Simulation summary

| Formula | Symmetry | Method | net spin moment [μB/atom] |
|---|---|---|---|
| TcGaLaBaO6 | R3, no. 146 | HSE | 0.15 |